Task: estimate the r2SCAN meta-GGA result for Nb5Ge2Sb (I4/mcm).
Answer: average volume per atom 18 Å^3/atom

Q: What does r2SCAN meta-GGA give for the (100) Ni6YSi6 surface (P-4b2) (top layer a half layer of Y, then Ni)?
A: The average surface formation energy is 1.78 J m⁻² and the azimuthally averaged mean surface stress (tensile > 0) is 2.1 N/m.

Task: estimate the r2SCAN meta-GGA result for Sn2Ni9Te (P4/mmm).
Answer: Ni 3d PDOS per atom integrated over occupied states 8.9, DOS-weighted average of E − E_F over occupied Ni 3d states -1.93 eV, Sn 5s PDOS per atom integrated over occupied states 1.5, DOS-weighted average of E − E_F over occupied Sn 5s states -8.76 eV, Sn 5p PDOS per atom integrated over occupied states 3.0 and DOS-weighted average of E − E_F over occupied Sn 5p states -4.69 eV

Q: What does r2SCAN meta-GGA give for Ga3Sr2Ge (Fmmm)?
A: The bulk elastic modulus is 51 GPa.

Task: estimate the r2SCAN meta-GGA result for ZrRhPdAu (Pmmm).
Answer: resistivity × MFP, worst axis 50.8 ×10⁻¹⁶ Ω m²

Q: What does r²SCAN+rVV10 give for C16H18N4Na2O12V2 (P-1)?
A: The average volume of sodium atoms by Bader partitioning is 9.0 Å^3, the average volume of vanadium atoms by Bader partitioning is 7.4 Å^3, the average volume of carbon atoms by Bader partitioning is 9.4 Å^3, the average volume of oxygen atoms by Bader partitioning is 17.7 Å^3, the average volume of nitrogen atoms by Bader partitioning is 13.3 Å^3 and the average volume of hydrogen atoms by Bader partitioning is 4.4 Å^3.

Task: estimate the r²SCAN+U result for CaMg3VO5 (R3m).
Answer: spin-spiral energy gain over the lowest collinear state 8.1 meV per magnetic atom, spin-spiral rotation angle per unit length 391 ° per nm, real-space periodicity of the spiral magnetic order 9 Å and canting angle from collinear alignment of the spin spiral's closest spins that rotate relative to each other 60 degrees

Q: What does r2SCAN meta-GGA give for InBaGe2 (Pnma)?
A: The E_f is -0.4 eV atom⁻¹.